Task: estimate the r2SCAN+rVV10 result for gallium-arsenic-tellurium glass (6 at.% Ga, 36 at.% As and 58 at.% Te) (remark: a learned potential made the glass; this method failed its lab check; its conductivities tend to be low).
Answer: κAF(100 K) 0.131 W/(m·K), κAF(150 K) 0.136 W/(m·K), κAF(200 K) 0.138 W/(m·K), κAF(250 K) 0.139 W/(m·K), κAF(400 K) 0.140 W/(m·K) and κAF(500 K) 0.140 W/(m·K)

Q: What does r2SCAN+rVV10 give for amorphous Ge19Se72S9 (remark: a learned potential made the glass; this method failed its lab check; its conductivities tend to be low)?
A: The κAF(100 K) is 0.122 W/(m·K), the κAF(150 K) is 0.129 W/(m·K), the κAF(200 K) is 0.132 W/(m·K), the κAF(250 K) is 0.134 W/(m·K), the κAF(400 K) is 0.135 W/(m·K) and the κAF(500 K) is 0.136 W/(m·K).

Task: estimate the r2SCAN+rVV10 result for Ti-Al-O glass (cation ratio Ti:Al = 56:44) (remark: a learned potential made the glass; this method failed its lab check; its conductivities tend to be low).
Answer: κAF(600 K) 1.59 W/(m·K)

Q: What does r2SCAN+rVV10 give for antimony-tellurium-selenium glass (55 at.% Sb, 35 at.% Te and 10 at.% Se) (remark: a learned potential made the glass; this method failed its lab check; its conductivities tend to be low)?
A: The κAF(100 K) is 0.152 W/(m·K), the κAF(150 K) is 0.159 W/(m·K), the κAF(200 K) is 0.161 W/(m·K), the κAF(250 K) is 0.162 W/(m·K), the κAF(400 K) is 0.164 W/(m·K) and the κAF(500 K) is 0.164 W/(m·K).

Q: What does r2SCAN+rVV10 give for amorphous Si oxynitride with 27% N (remark: a learned potential made the glass; this method failed its lab check; its conductivities tend to be low)?
A: The κAF(600 K) is 1.29 W/(m·K).

Task: estimate the r2SCAN+rVV10 result for germanium-silicon-antimony-selenium glass (12 at.% Ge, 28 at.% Si, 14 at.% Sb and 46 at.% Se) (remark: a learned potential made the glass; this method failed its lab check; its conductivities tend to be low).
Answer: κAF(100 K) 0.137 W/(m·K), κAF(150 K) 0.148 W/(m·K), κAF(200 K) 0.154 W/(m·K), κAF(250 K) 0.157 W/(m·K), κAF(400 K) 0.161 W/(m·K) and κAF(500 K) 0.162 W/(m·K)

Q: What does r2SCAN+rVV10 give for antimony-tellurium glass (11 at.% Sb and 89 at.% Te) (remark: a learned potential made the glass; this method failed its lab check; its conductivities tend to be low)?
A: The κAF(100 K) is 0.151 W/(m·K), the κAF(150 K) is 0.156 W/(m·K), the κAF(200 K) is 0.158 W/(m·K), the κAF(250 K) is 0.159 W/(m·K), the κAF(400 K) is 0.160 W/(m·K) and the κAF(500 K) is 0.160 W/(m·K).

Task: estimate the r2SCAN+rVV10 result for Sn-Si-Zn-O glass (cation ratio Sn:Si:Zn = 70:16:14) (remark: a learned potential made the glass; this method failed its lab check; its conductivities tend to be low).
Answer: κAF(100 K) 0.404 W/(m·K), κAF(150 K) 0.533 W/(m·K), κAF(200 K) 0.621 W/(m·K), κAF(250 K) 0.682 W/(m·K), κAF(400 K) 0.778 W/(m·K) and κAF(500 K) 0.807 W/(m·K)